DFT results

## Ga4La2LuZr3 [C222]
r²SCAN results
unit cell volume (20 atoms): 486.5 Å³

## MgPt4Zr [F-43m]
r²SCAN results
conventional cell volume: 413.5 Å³
number of formula units Z: 4
volume per atom: 17.23 Å³

## Bi2O12SbSc3 [Cmmm]
r2SCAN+rVV10 results
unit-cell volume: 448.2 Å³
number of formula units Z: 2

## TiPd2 [Fmmm]
PET-MAD-S 1.6 (machine-learned potential) results
unit cell volume (Z = 4): 183.0 Å³

## Ag3PtTa2 [R-3m]
r2SCAN+SOC results
unit cell volume (hexagonal axes, 18 atoms): 308.3 Å³

## BiScO3 [P4mm]
MACE-MPA-0 (machine-learned potential) results
unit cell volume: 76.40 Å³
number of atoms in the cell: 5

## K2Te [Fm-3m]
r2SCAN-L results
cell volume V: 536.9 Å³
number of formula units Z: 4
volume per atom: 44.74 Å³

## In6ClBr5 [C2/m]
GGA-PBEsol results
cell volume V: 687.3 Å³
number of atoms in the cell: 24

## GeMo9 [R-3m]
r²SCAN results
unit cell volume (hexagonal axes, 30 atoms): 464.1 Å³

## NbSe2Te2W [P3m1]
PBE+D3(BJ) results
unit cell volume: 136.2 Å³
number of formula units Z: 1
volume per atom: 22.70 Å³

## Sr2Lu2MnO6 [Cmce]
PBE+U results
unit cell volume (Z = 4): 692.1 Å³
volume per atom: 15.73 Å³

## Ta2InC [R-3m]
r²SCAN results
unit cell volume (hexagonal axes): 384.2 Å³
number of atoms in the cell: 24

## Ag7Li [Fm-3m]
r²SCAN results
volume of the conventional unit cell: 544.3 Å³
number of atoms in the cell: 32
volume per atom: 17.01 Å³

## Bi8O8TeSe3 [C2/m]
GGA-PBEsol results
unit cell volume (40 atoms): 745.8 Å³

## beta-MoNi4
GGA-PBEsol results
unit cell volume (Z = 2): 112.2 Å³

## Ba2BiCaNa3Sb2 [Amm2]
PET-OMAD-S+D3(BJ) (machine-learned potential) results
volume of the unit cell: 548.6 Å³
number of atoms in the cell: 18

## cubic BaF2 [Fm-3m]
r²SCAN results
unit cell volume: 241.9 Å³
number of atoms in the cell: 12

## Li3SeO4F [P-43m]
SevenNet-0 (machine-learned potential) results
cell volume (Z = 1): 103.8 Å³

## As4S4Sc7Sr [Cmmm]
r²SCAN results
conventional cell volume (Z = 2): 646.7 Å³

## Ag3MnSn4 [P-3m1]
r²SCAN results
unit-cell volume (8 atoms): 180.7 Å³

## CaMg2Pd2 [I4/mmm]
N12 results
volume of the unit cell: 205.6 Å³
number of atoms in the cell: 10

## CdS [P3m1]
r²SCAN results
cell volume (Z = 14): 711.0 Å³
volume per atom: 25.39 Å³

## ordered Rb2Hg1.5Zn1.5GeSe6 [C2/c]
r²SCAN results
unit cell volume: 2861 Å³
number of atoms in the cell: 96

## TiNbGaC [P-6m2]
r²SCAN results
unit-cell volume (8 atoms): 111.6 Å³
volume per atom: 13.95 Å³

## CGePb2 [P63mc]
GGA-PBE results
volume of the unit cell: 207.6 Å³
number of atoms in the cell: 8

## InGa2P3 [Cc]
PET-OMAD-S (machine-learned potential) results
unit cell volume: 521.9 Å³
number of formula units Z: 4

## C3Ge3Pb2 [Fmm2]
MS2 results
unit cell volume: 563.9 Å³
number of atoms in the cell: 32
volume per atom: 17.62 Å³

## SrAgO2 [P4/mmm]
r²SCAN results
unit cell volume (Z = 1): 59.24 Å³

## HfNbSi8W4Zr2 [Pm]
r²SCAN results
unit cell volume (16 atoms): 247.2 Å³

## AgMoTaW [Pm]
GGA-PBEsol results
volume of the unit cell (4 atoms): 65.28 Å³

## Br6IrNaRb2 [P-3m1]
PET-OMAD-S (machine-learned potential) results
conventional cell volume: 329.1 Å³
number of atoms in the cell: 10

## CaSnGe2O6 [C2/c]
r²SCAN results
cell volume: 571.2 Å³
number of formula units Z: 4